DFT results

Within r²SCAN+rVV10, K2HgZn2SnTe6 in C2/c (temperature: 300) is found to have a lattice thermal conductivity along [001] at 300 K obtained by solving the BTE with r2SCAN force constants of 0.21 W/mK.
yttrium scandate in No. 148 was studied in r2SCAN meta-GGA, where its zz component of the Y electric-field-gradient tensor in its principal axis system equals 5.42 ×10²¹ V/m², its Y-site field-gradient asymmetry parameter equals 0.00, its zz component of the Sc electric-field-gradient tensor in its principal axis system equals 1.72 ×10²¹ V/m², its Sc-site field-gradient asymmetry parameter equals 0.00, its magnitude of e²qQ/h at the Sc site equals 9.14 MHz and its highest-frequency Sc NQR line equals 1.96 MHz.
Bi3Mg2Nb3O14 in R-3m was studied in r2SCAN meta-GGA, where its mean Bader basin volume V$_{Bader}$ of Bi equals 17.1 Å3, its mean Bader basin volume V$_{Bader}$ of Mg equals 5.3 Å3, its mean Bader basin volume V$_{Bader}$ of Nb equals 8.8 Å3 and its mean Bader basin volume V$_{Bader}$ of O equals 13.8 Å3.
Within DFT (PBEsol), Lu3Se2SF3 in R32 is found to have an elastic stiffness c13 of 46.99 GPa, an elastic stiffness c33 of 174.1 GPa, an elastic stiffness c44 of 47.49 GPa, a Poisson's ratio ν$_{H}$ in the Hill approximation of 0.303, a longitudinal sound velocity v$_{l}$ (polycrystalline) of 4.486 km/s and a polycrystalline transverse sound velocity of 2.383 km/s.
Within r2SCAN meta-GGA, ThPtPb in No. 216 is found to have a calculated E$_{g}$^SOC of 0.00 eV.
LuAuS2 in P63/mmc was studied in r2SCAN meta-GGA, where its density equals 7.22 g/cm³, its energy relative to the most stable decomposition products equals 37 meV atom⁻¹ and its atomisation energy per atom equals 4.87 eV/atom.
CdBe$_{2}$Se$_{3}$ in No. 9 was studied in HSE06 hybrid DFT, where its calculated E$_{g}$^dir equals 3.34 eV, its density equals 5.00 g/cm³ and its energy relative to the most stable decomposition products equals 52 meV atom⁻¹.
In$_{2}$GaAlS$_{6}$ in No. 15 was studied in r2SCAN meta-GGA, where its stiffness coefficient c$_{46}$ equals 8.1 GPa.